First-principles data

formula  space group  system  method  remark  result  observed
C20H16N4O16Pr2  P-1  -  r2SCAN+rVV10  -  N 2p orbital occupancy per atom 3.7; occupied N 2p band centre relative to the VBM -4.86 eV; H 1s orbital occupancy per atom 0.5; occupied H 1s band centre relative to the VBM -6.53 eV; Pr 5d orbital occupancy per atom 1.2; occupied Pr 5d band centre relative to the VBM -3.88 eV  -
CuO8Tc2Tl  C2/m  -  DFT (r2SCAN)  -  energy above hull (E_hull) 7 meV atom⁻¹; cohesive energy of the solid 4.80 eV atom⁻¹; density ρ 5.02 g/cc; formation energy per atom including spin-orbit coupling -1.352 eV atom⁻¹  -
Gd2Ti2O7  Cmc21  -  r2SCAN and HSE06  signs depend on the cell's orientation  piezoelectric polarisation per unit strain, e15 -1.16 C/m²; piezoelectric polarisation per unit strain, e24 2.03 C/m²; piezoelectric polarisation per unit strain, e31 -0.66 C/m²; piezoelectric polarisation per unit strain, e32 -0.33 C/m²; piezoelectric polarisation per unit strain, e33 -2.99 C/m²  -
Ba2Mg2Zn3  C2/m  -  DFT (r2SCAN)  -  hyperbolic window width 0.00 eV; average imaginary part of the interband relative permittivity (800–2500 nm) 47  -
Hf3Si4Ta3  Amm2  uniaxially strained by +1% along [100]  DFT (r2SCAN)  -  maximum distance from Ta to its first-shell neighbors 2.738 Å; mean lateral strain ε_lat -0.252 %  -
NbPd4  I4/m  -  DFT (r2SCAN)  -  maximum phonon energy 26 meV  -
amorphous antimony-selenium (35 at.% Sb and 65 at.% Se)  -  -  r2SCAN+rVV10  a learned potential made the glass  density ρ 5.133 g/cc; energy of formation -0.145 eV atom⁻¹  -
ZnAs2  P21/c  -  DFT (r2SCAN)  -  total magnetic moment per atom 0.00 Bohr magnetons per atom  -
amorphous Si3N4  -  interstitial Cu, mean over sites  hybrid DFT (HSE06)  this method failed its lab check in oxides; a learned potential made the glass; the carrier often lies away from the defect  (+2/+1) double donor level above the valence band 0.16 eV; (+2/+1) double donor level below the conduction band 4.05 eV  -
InSbSn  I4mm  -  DFT (r2SCAN)  without LO-TO splitting  highest phonon wavenumber at q = 0 (without LO–TO splitting) 92 cm^-1  -
tetragonal triuranium silicide  -  -  r2SCAN+rVV10  -  ΔE_f -0.24 eV atom⁻¹  formation enthalpy -22 kcal/mol (298 K)
CrPtRh2  I-4m2  -  DFT (r2SCAN)  -  mean atomic volume 14.0 Å3/atom  -